DFT results

GdₓY₁₋ₓTaO₄ (x = 0.125) (C2/c, monoclinic), random substitutional alloy by HSE06 → computed band gap Eg 5.73 eV
AgPSe (Pnma, orthorhombic) by r2SCAN+rVV10 → mean atomic volume 22.4 Å^3/atom
cotunnite-type CaF₂, (001) facet, top layer F, then Ca, from the bulk band edges by r2SCAN → surface electron affinity -0.69 eV
Zr4VNi4P4 (I4/m) by r2SCAN → bare Drude plasma energy 2.65 eV, lowest unscreened intraband plasma energy over electric-field directions 2.49 eV, lowest-energy plasmon 19.72 eV, solar absorptance αs (opaque) 48 %, visible light transmission (VLT) through a 10 nm film 30 %, spectral width of the hyperbolic regime 0.00 eV
Fr3Mn2Br7 (I4/mmm) by HSE06 → max abs(m) in Mn atomic spheres 4.53 Bohr magnetons
AgZn₃ intermetallic (P6₃/mmc, hexagonal) by r2SCAN → L* value 84, CIELAB a* (+ red, − green) -1, b* coordinate in CIELAB colour space -6, C* value in CIELAB color space 6
Ba₂V₂O₇ (barium vanadium oxide) (P1̄, triclinic), (010) facet, top layer O, then O, O, O and BaO, from the bulk band edges by r2SCAN → E_vac − E_VBM 7.35 eV
RbTlSnCl₄ (rubidium thallium tin chloride) (I4mm, tetragonal) by HSE06 → computed band gap Eg 1.99 eV
AgPdGaO4 (Imma) by r2SCAN → r2SCAN band gap without spin-orbit coupling 0.40 eV
Ti₅Ge₁.₅Si₁.₅ (P6₃/mcm, hexagonal), random substitutional alloy by r2SCAN → mean atomic volume 15.7 Å^3/atom
Rh3Pt3Zn2 (Pmmm) by r2SCAN → spectral width of the hyperbolic regime 0.00 eV, mean imaginary part of the interband dielectric function from 800 to 2500 nm 62
Ba₂ZnUO₆ (barium zinc uranium oxide) (Fm3̄m, cubic) by r2SCAN → mass density 7.56 g/cm³, formation energy ΔEcp relative to the most competing phases 5 meV atom⁻¹, E_coh per atom 5.83 eV per atom